Calculated properties

When Al₃Sc₂Y₃O₁₂ [Ia3̄d] is calculated with DFT (r2SCAN), the pressure derivative of the highest mode frequency is 4.9 cm-1/GPa, the Grüneisen parameter of the highest-frequency mode is 1.02, the smallest Gruneisen parameter of phonon modes at 50 cm-1 and above is 0.25 and the K is 171 GPa.